Simulation summary

We ran HSEsol on Ca$_3$LaFe$_4$C$_4$ in I4mm, #107 and found that its unit cell volume (Z = 2) is 383.5 Å³. We ran r2SCAN+U on Bi$_3$Mn$_4$O$_6$(O$_2$)$_4$ in P1, #1 and found that its unit cell volume is 283.1 Å³ and its number of formula units Z is 1. We ran r2SCAN on alpha-quartz germanium dioxide in P3$_1$21, #152 and found that its unit cell volume is 122.3 Å³ and its number of atoms in the cell is 9. When β-dimolybdenum nitride is calculated with PBE, the unit cell volume (Z = 4) is 144.9 Å³ and the volume per atom is 12.08 Å³. We ran r2SCAN+D3 on h-terbium indate and found that its unit cell volume (30 atoms) is 420.3 Å³ and its volume per atom is 14.01 Å³. When C8H6CrSe4 in P-1 is calculated with rVV10, the unit cell volume is 603.5 Å³ and the number of atoms in the cell is 38. When Na$_3$BiO$_3$ in I$\bar{4}$3m, #217 is calculated with r2SCAN, the unit cell volume (56 atoms) is 886.5 Å³ and the volume per atom is 15.83 Å³. We ran PET-MAD-S 1.6 (machine-learned potential) on FrAsN$_2$ in Fd$\bar{3}$m, #227 and found that its unit cell volume (Z = 8) is 558.1 Å³. When MnNiAl$_2$ in P4/mmm, #123 is calculated with r2SCAN, the unit cell volume (Z = 1) is 50.82 Å³. We ran r2SCAN on MgPt2B in P6222 and found that its unit cell volume (Z = 3) is 178.8 Å³. We ran HSE06 on MnWIr$_6$ in P$\bar{6}$m2, #187 (remark: not the ground state) and found that its unit cell volume is 113.2 Å³ and its number of atoms in the cell is 8. When InCuSe in R-3m is calculated with PBEsol, the unit cell volume (hexagonal axes, 36 atoms) is 844.8 Å³. We ran PBEsol on Pt$_3$Pd$_2$Zn$_4$ in P$\bar{3}$m1, #164 and found that its unit cell volume is 126.2 Å³ and its number of formula units Z is 1. We ran PET-OMAD-S+D3(BJ) (machine-learned potential) on LiCaBi in P6$_3$mc, #186 and found that its unit cell volume (6 atoms) is 178.3 Å³. We ran HISS on PbZn3Se3Te in P3m1 and found that its unit cell volume (Z = 1) is 217.1 Å³. When Pt$_2$Ge$_5$ in C2/c, #15 is calculated with r2SCAN, the unit cell volume (Z = 4) is 497.3 Å³. We ran r2SCAN on VSnO$_4$ in Cmmm, #65 and found that its unit cell volume is 131.1 Å³ and its number of formula units Z is 2. When CsI$_2$ in C2/m, #12 is calculated with HSE06, the unit cell volume is 711.2 Å³ and the number of atoms in the cell is 12. We ran r2SCAN+rVV10 on RbPuSn$_2$Br$_8$ in P$\bar{1}$, #2 and found that its unit cell volume (Z = 2) is 845.3 Å³. We ran r2SCAN on Sr$_2$IrPtN$_2$ in Pmmm, #47 and found that its unit cell volume is 112.0 Å³ and its number of formula units Z is 1. When UCo$_2$GeSi in I4mm, #107 is calculated with r2SCAN, the unit cell volume (10 atoms) is 153.8 Å³. When titanium dibromide in P$\bar{3}$m1, #164 is calculated with PBE+D3(BJ), the unit cell volume is 67.70 Å³ and the number of atoms in the cell is 3. We ran HSE06 on V3B4 in Immm and found that its unit cell volume (14 atoms) is 116.1 Å³ and its volume per atom is 8.290 Å³. When Mn$_2$ZrGeO$_6$ in R3, #146 is calculated with MACE-MPA-0 (machine-learned potential), the unit cell volume (hexagonal axes) is 355.4 Å³, the number of formula units Z is 3 and the volume per atom is 11.85 Å³. When kusachiite (copper bismuth oxide) is calculated with r2SCAN, the unit cell volume (28 atoms) is 422.2 Å³. We ran r2SCAN on Cs2NiBr5 in I4mm and found that its unit cell volume is 605.7 Å³, its number of formula units Z is 2 and its volume per atom is 37.86 Å³. When K$_2$PdCu$_2$Cl$_8$ in C2/m, #12 is calculated with PET-OMat-S (machine-learned potential), the unit cell volume (26 atoms) is 681.6 Å³. When InGaSeTe in R3m, #160 is calculated with PBE+D3(BJ), the unit cell volume (hexagonal axes) is 350.4 Å³ and the number of formula units Z is 3. We ran PBEsol on Pb$_7$C in Amm2, #38 and found that its unit cell volume is 507.3 Å³, its number of formula units Z is 2 and its volume per atom is 31.70 Å³. We ran r2SCAN+rVV10 on LaBrCl in Cmcm, #63 and found that its unit cell volume (12 atoms) is 329.4 Å³. When CoNi$_2$Al in R$\bar{3}$m, #166 is calculated with PBEsol, the unit cell volume (hexagonal axes) is 134.5 Å³ and the number of atoms in the cell is 12. When Co3Ni in P-6m2 is calculated with PET-OMat-S (machine-learned potential), the unit cell volume (4 atoms) is 43.13 Å³.